Simulation summary

In2Sn(001) slab in C2/m, No. 12, 6.5 Å slab / PBEsol / density of states within about 0.2 eV of the Fermi level: 0.424 states/eV per atom
NiAu2Sn4 in R-3m, No. 166 / r2SCAN / mean Bader charge (Ni): -0.23 e / mean Bader charge (Au): -0.88 e / mean Bader charge (Sn): 0.50 e